Simulation summary

crystal & space group & method & remark & energy of mixing from HgZn2S3 and HgMg2S3 in the R3m structure [meV/atom] \\
\hline
Hg2Mg3ZnS6 & Cm & DFT-LDA & doubtful: it includes the strain energy of another functional's geometry & 6.903 \\